Compound, Space group, System, Method, Result
ScH2Br, P21/c, -, "r2SCAN+rVV10, harmonic", ratio of the lowest phonon gap's upper edge to its lower (1 if there is no gap) by r2SCAN 2.11; zero-point energy by r2SCAN 120.0 meV per atom; vibrational entropy at 298 K by r2SCAN 76.4 J/(mol K)
SrFe2P2, I4/mmm, -, PBEsol, mean linear thermal expansion coefficient at 300 K 10.02 10⁻⁶/K; mean Grüneisen parameter at 300 K 1.119; heat capacity at constant pressure at 300 K 110.15 J/(mol K); entropy at 298.15 K 122.50 J/(mol K)
LiSc3Pd4, Im-3m, -, PET-OMAD-S (machine-learned potential), mean linear thermal expansion coefficient at 300 K 15.53 10⁻⁶/K; mean Grüneisen parameter at 300 K 2.015; heat capacity at constant pressure at 300 K 192.72 J/(mol K); entropy at 298.15 K 292.48 J/(mol K)
LiLaMg11, C2/m, -, r2SCAN, energy above hull 9 meV/atom; cohesive energy 1.94 eV/atom; states at Fermi level 0.38 per eV per atom; unenhanced Sommerfeld coefficient 11.7 mJ/(mol K²); density 2.22 g/cm³
B2 HfRu, -, -, PBEsol+DMFT, electronic heat capacity coefficient γ 0.942 mJ/(mol K²)
CuSn with 1 of 10 Sn atoms replaced by Sb, -, -, r2SCAN, volume change on forming from the elements -5.27 %; heat of formation -0.0438 eV/atom; energy above competing phases 0.0028 eV/atom
BaZnAs, C2/m, -, r2SCAN+rVV10, energy above hull 107 meV/atom; cohesive energy 3.21 eV/atom; states at Fermi level 0.06 per eV per atom; unenhanced Sommerfeld coefficient 0.42 mJ/(mol K²); density 5.32 g/cm³
La3Pd4Ag2, C2/m, -, r2SCAN, energy above hull 53 meV/atom; cohesive energy 4.43 eV/atom; states at Fermi level 0.43 per eV per atom; unenhanced Sommerfeld coefficient 9.00 mJ/(mol K²); density 8.50 g/cm³
Nb4Zn5, I4/mmm, -, r2SCAN, energy above hull 112 meV/atom; cohesive energy 3.77 eV/atom; states at Fermi level 0.78 per eV per atom; unenhanced Sommerfeld coefficient 16.56 mJ/(mol K²); density 8.04 g/cm³
D022 TaAl3, I4/mmm, -, r2SCAN, specific heat at 300 K 0.339 J/(g K); electrons part of heat capacity 0.4 J/(mol K)
Sr2Cu3Zn5, P-4m2, -, r2SCAN, energy above hull 68 meV/atom; cohesive energy 2.41 eV/atom; states at Fermi level 0.41 per eV per atom; unenhanced Sommerfeld coefficient 9.6 mJ/(mol K²); density 6.05 g/cm³
Ce5Ru3Al2, R3, -, r2SCAN, energy above hull 28 meV/atom; cohesive energy 5.09 eV/atom; states at Fermi level 1.15 per eV per atom; unenhanced Sommerfeld coefficient 27.2 mJ/(mol K²); density 7.64 g/cm³
cubic pyrochlore Ca2Ta2O7, -, -, "r2SCAN, harmonic", ratio of the lowest phonon gap's upper edge to its lower (1 if there is no gap) by r2SCAN 1.09; zero-point energy by r2SCAN 63.3 meV per atom; vibrational entropy at 298 K by r2SCAN 232 J/(mol K)
tetragonal VIr, -, -0.5% biaxial strain parallel to (100), PBEsol+DMFT, electronic heat capacity coefficient γ 6.576 mJ/(mol K²)
Ce3BiO4, P4/mmm, -, r2SCAN+U, energy above hull 2 meV/atom; states at Fermi level 0.60 per eV per atom; unenhanced Sommerfeld coefficient 11.28 mJ/(mol K²); density 7.41 g/cm³; states at Fermi level with spin-orbit coupling 0.51 per eV per atom
Ag4Ni3Sb2O10, C2/m, -, r2SCAN+U, isochoric heat capacity (50 K) 80 J/(mol K); isochoric heat capacity (100 K) 167 J/(mol K); isochoric heat capacity (200 K) 300 J/(mol K); isochoric heat capacity (298 K) 372 J/(mol K); isochoric heat capacity (600 K) 443 J/(mol K); isochoric heat capacity (1000 K) 462 J/(mol K)